Computed values

compound & symmetry & system & functional & site-averaged isomer shift δ$_{IS}$ (rel. to InSb) [mm/s] \\
\hline
SnSc$_6$Sb$_5$ & C2/m & 121Sb Mössbauer spectrum & r²SCAN+rVV10 & 1.20 \\
Sb$_4$As$_3$Se & Pm & 121Sb Mössbauer spectrum & r²SCAN+rVV10 & -4.09 \\
AlCa$_3$Sb$_3$ & Cmce & 121Sb Mössbauer spectrum & r²SCAN+rVV10 & 1.29 \\
Pt$_3$VMg$_2$Sb$_3$ & Cc & 121Sb Mössbauer spectrum & r2SCAN meta-GGA & 1.94 \\
PbBaRb$_2$Sb$_2$ & Pmc2$_1$ & 121Sb Mössbauer spectrum & r²SCAN+rVV10 & 0.30 \\
Tb$_9$Sb$_5$O$_5$ & P4/n & 121Sb Mössbauer spectrum & r2SCAN meta-GGA & 1.66 \\
CaSr$_{11}$Sb$_9$ & Iba2 & 121Sb Mössbauer spectrum & r²SCAN+rVV10 & 0.97 \\
Sb$_2$AsSe & Cm & 121Sb Mössbauer spectrum & r²SCAN+rVV10 & -4.30 \\
Ti2Ta4C3Sb3 & C2/c & 121Sb Mössbauer spectrum & r2SCAN meta-GGA & 0.76 \\